Calculated properties

Formula, Symmetry, System, Functional, Remark, Result
tetragonal Ba4TiSb4, "P4_2/nmc, tetragonal", "substitutional Te impurity at the Sb site, in the growth that favours it most", r²SCAN+rVV10 with HSE06 band edges, further charges may be stable, formation energy at the VBM for charge state +1 0.12 eV; formation energy at the VBM for charge state 0 0.94 eV
monoclinic NbS3, "P2_1/c, monoclinic", "substitutional P impurity at the S site, site 4e at 0.13 0.07 0.92, in the growth that favours it most", r²SCAN+rVV10 with HSE06 band edges, -, formation energy at the VBM for charge state +1 0.67 eV; formation energy at the VBM for charge state 0 1.18 eV; formation energy at the VBM for charge state -1 2.11 eV
tetragonal Sr4CaO5, "I4/m, tetragonal", "Sr on the Ca site, in the growth that favours it most", r²SCAN with HSE06 band edges, "Its formation energy is below zero at every Fermi level, so either the crystal takes up this defect in bulk, or a competing phase that would limit it isn't listed", formation energy at the VBM for charge state 0 -0.14 eV
half-Heusler ZrNiSn, -, "Ni vacancy, in the growth that favours it most", r²SCAN with HSE06 band edges, -, formation energy at the VBM for charge state 0 1.03 eV
cubic Ga4As3P, "P-43m, cubic", "P on the Ga site, in the growth that favours it most", r²SCAN with HSE06 band edges, -, formation energy at the VBM for charge state -4 9.69 eV
Sr4Ta2O9, P63/m, "F on O's site, site 12i at 0.08 0.35 0.6, in the growth that favours it most", r²SCAN with HSE06 band edges, -, formation energy at the VBM for charge state +1 -3.12 eV; formation energy at the VBM for charge state 0 1.59 eV; formation energy at the VBM for charge state -1 6.56 eV
tetragonal Sr2RhTaO6, "I4/m, tetragonal", "O vacancy, site 8h at 0.22 0.29 0, in the growth that favours it most", r²SCAN with HSE06 band edges, further charges may be stable, formation energy at the VBM for charge state +2 0.45 eV; formation energy at the VBM for charge state +1 1.14 eV; formation energy at the VBM for charge state 0 2.52 eV
Zr3Sn2Se8, C2/m, "Sn on Zr's site, site 2a at 0 0 0, in the growth that favours it most", r²SCAN+rVV10 with HSE06 band edges, further charges may be stable, formation energy at the VBM for charge state 0 0.30 eV; formation energy at the VBM for charge state -1 0.95 eV; formation energy at the VBM for charge state -2 1.52 eV